Simulation summary

At the r2SCAN level, VTl3O4 in Imm2 shows a second-order elastic constant C44 of 9.7 GPa, a second-order elastic constant C55 of 9.7 GPa and a second-order elastic constant C66 of 10.2 GPa.